Q: What does DFT (r2SCAN) give for Föppl-structure dilithium peroxide(10-11) surface (terminated by half a layer of Li over Li and O, from the bulk band edges)?
A: The VBM depth below vacuum is 3.59 eV.

Q: What does DFT (PBEsol) give for AgYScAl (space group F-43m)?
A: The softest optical mode frequency at q = 0 (negative if unstable) is 80.61 cm-1.

Task: estimate the DFT (r2SCAN) result for CrNiRh2 (space group P4/mmm) (remark: metallic, and in good metals electrons carry most of the heat).
Answer: Pugh's ratio B/G 1.64, speed of sound (longitudinal) 6.01 km/s, transverse elastic wave velocity vt 3.49 km/s, average sound velocity 3.87 km/s, Debye temperature 492 K and amorphous limit of the lattice thermal conductivity 1.3 W m⁻¹ K⁻¹

Task: estimate the r²SCAN+rVV10 result for NaCaO(OH) (space group P21).
Answer: crystal density 2.87 g/cc and cohesive energy (E_coh) 4.45 eV atom⁻¹

Task: estimate the r²SCAN with HSE06 band edges result for Sn on As's site in LiAsSe2 (space group Cc).
Answer: transition level ε(0/−) measured from the VBM 0.69 eV and transition level ε(0/−) measured down from the CBM 0.59 eV

Q: What does r²SCAN+rVV10 give for Cu2Sb2S5 (space group C2/m)?
A: The average Bader volume of Cu is 12.8 Å³, the average Bader volume of Sb is 21.7 Å³ and the average Bader volume of S is 25.2 Å³.

Q: What does hybrid DFT (HSE06) give for Mg substituting for Al (site 2 of 4) in InAl4PAs4 (space group Imm2) (1 in 20) (remark: doubtful: it includes the strain energy of another functional's geometry)?
A: The substitution energy E_sub is 1.25 eV.

Task: estimate the r²SCAN+rVV10 result for trigonal HfS2(0001) with a wurtzite-stannite Cu2CdSiS4(010) overlayer.
Answer: interfacial work of separation 0.27 J m⁻², shortest nearest-neighbor distance across the interface 2.42 Å and dipole-induced potential shift at the interface -0.04 eV

Q: What does r²SCAN+U give for Zn3V4(PO4)6 (space group P-1)?
A: The C24 is 9.7 GPa, the C25 is -8.2 GPa, the C26 is -1.8 GPa, the C34 is 3.2 GPa, the C35 is -13.6 GPa and the C36 is -3.7 GPa.

Task: estimate the r²SCAN+rVV10 result for C5H4N2O5Pb(011) surface (space group P21/c) (terminated by HO over CN (out of C2H5ON2), CH5ON (out of C2H5ON2) and C).
Answer: energy of occupied surface states above the valence band maximum 0.42 eV and half the trace of the surface stress tensor (tensile positive) 0.3 N/m

Q: What does r²SCAN+rVV10 shifted to the HSE06 gap give for AgCuIn2Te4 (space group I-4)?
A: The static refractive index n(0) is 3.14, the ε_inf is 9.83, the n(589 nm) is 3.84, the long-wavelength birefringence is 0.041, the Δn(589 nm) is 0.103 and the threshold energy for direct absorption of 1 per micrometer is 0.99 eV.

Task: estimate the r²SCAN+U result for MnScIrO6 (space group P-31c).
Answer: m(Mn) 2.97 μB, m(Ir) -0.81 μB and m(O) -0.20 μB

Task: estimate the DFT (r2SCAN) result for Ge2P2S6 (space group P21/c) (300 K).
Answer: size of cubic forces relative to harmonic forces in per cent for classical thermal motion 17, 4ph percentage of the scattering rate of heat-carrying modes 10 and off-diagonal contribution to lattice thermal conductivity in percent 10

Q: What does HISS give for Hg2ZnTe3 (space group P-3m1)?
A: The calculated bandgap is 0.00 eV.

Task: estimate the DFT (r2SCAN) result for Ba2VS3F2 (space group Pnma) (300 K).
Answer: median mean free path of heat-carrying phonons 34 nm, median group velocity of heat-carrying phonons 2.1 km/s and median relaxation time of heat-carrying phonons 14 ps

Task: estimate the DFT (r2SCAN) result for NpHO (space group R-3m).
Answer: nearest-neighbour Np–O distance 2.34 Å and nearest-neighbour Np–H distance 2.37 Å

Task: estimate the r²SCAN + spin-orbit coupling result for C10H10Br4MnN2 (space group C2/c).
Answer: magneto-crystalline anisotropy energy density K_MCA 0.030 MJ/m³ and magnetocrystalline anisotropy (MCA) 0.063 meV per magnetic atom

Task: estimate the DFT (r2SCAN) result for a dilute Sn impurity in L10 titanium monoaluminide (remark: it replaces Al; with a chemical potential of -0.74 eV for the replaced atom).
Answer: heat of solution with respect to the pure elemental solute -0.49 eV

Q: What does DFT (r2SCAN) give for orthorhombic disilver sulfate(001) surface (space group Fddd) (terminated by 2 O over Ag2S, from the bulk band edges)?
A: The VBM depth below vacuum is 6.25 eV.

Q: What does r²SCAN+rVV10 give for C3H5N5 (space group P21/c)?
A: The Pugh's ratio B/G is 2.55, the speed of sound (longitudinal) is 3.80 km/s, the transverse elastic wave velocity vt is 1.93 km/s, the average sound velocity is 2.16 km/s, the Debye temperature is 314 K and the amorphous limit of the lattice thermal conductivity is 1.0 W m⁻¹ K⁻¹.

Q: What does WC give for AuSb (space group Cmcm) (remark: doubtful: it relaxed to a cell whose proportions differ from the given one's by over 8%)?
A: The cell volume per atom is 23.5 Å3/atom.

Task: estimate the r²SCAN+rVV10 result for Nd3TiSb5 (space group P63/mcm).
Answer: small-sphere absorption in water over the 400–700 nm range 13 μm²/μm³ and small-sphere absorption in water over the 700–1350 nm range 4.5 μm²/μm³

Q: What does r²SCAN+rVV10 give for Ho4Sb3 (space group I-43d)?
A: The bare intraband plasma frequency ħω_p is 2.39 eV, the lowest volume plasmon energy Ep is 15.61 eV, the αs (opaque sample) is 54 %, the visible transmittance T_vis at a film thickness of 10 nm is 43 % and the avg. Im ε_inter for λ from 800 to 2500 nm is 22.

Q: What does r²SCAN+rVV10 give for RbPb2NpBr8 (space group P2/m)?
A: The electron effective mass is 17.00 mₑ.

Task: estimate the r²SCAN + spin-orbit coupling result for electrons as charge carriers in Be2(BO3)(OH)·H2O (space group P1).
Answer: S (900 K, doping 1e+18 cm⁻³) -558 uV/K, S (900 K, doping 1e+19 cm⁻³) -361 uV/K and S (900 K, doping 1e+20 cm⁻³) -175 uV/K

Task: estimate the r²SCAN+D4 result for Be2Zn3Se4Te (space group R3m) (-3% biaxial strain in the (11-20) plane).
Answer: cell volume per atom 20.6 Å3/atom

Q: What does DFT (r2SCAN) give for NaLi2Sb (space group Fm-3m)?
A: The one-dimensional rms displacement of Na atoms at 298 K is 0.152 Å, the one-dimensional rms displacement of Li atoms at 298 K is 0.145 Å and the one-dimensional rms displacement of Sb atoms at 298 K is 0.099 Å.

Task: estimate the DFT (r2SCAN) result for Ba5SrMg6 (space group Immm).
Answer: orbital-resolved DOS at EF for Ba 5d (eV⁻¹ per Ba atom) 1.08 and orbital-resolved DOS at EF for Sr 4d (eV⁻¹ per Sr atom) 0.95

Q: What does hybrid DFT (HSE06) give for Tl2AgCo3F12 (space group R-3m)?
A: The calculated bandgap is 2.56 eV.

Q: What does DFT (r2SCAN) give for Li4PaNp3S8 (space group R-3m)?
A: The DOS at EF with SOC is 0.27 per eV per atom.

Task: estimate the DFT (r2SCAN) result for Y2FeRhGa4 (space group Amm2).
Answer: electric field gradient (EFG) Vzz at iron nuclei 3.05 ×10²¹ V/m², quadrupole asymmetry parameter for iron 0.71, electric field gradient (EFG) Vzz at rhodium nuclei 6.02 ×10²¹ V/m² and quadrupole asymmetry parameter for rhodium 0.70

Q: What does DFT (r2SCAN) give for Ni2In-type dicobalt germanide (remark: doubtful: a missing or small moment may come from starting with too little spin, or none)?
A: The enthalpy of formation is 0.08 eV atom⁻¹.